Calculated properties

At the DFT-PBEsol level, SnGdN [P4/nmm, No. 129] (at 2 GPa) shows a volume change of -3.741 %. At the DFT-r2SCAN level, GaAu2RhSc4 [R-3m, No. 166] (at 1.5 GPa) shows a volume change of -1.267 %. According to r2SCAN+D3(BJ), Al4TeSeS2 [R3m] (at 4 GPa) has a volume change of -9.166 %. According to DFT-r2SCAN, anatase HfO2 (at 6 GPa) has a volume change of -2.843 %.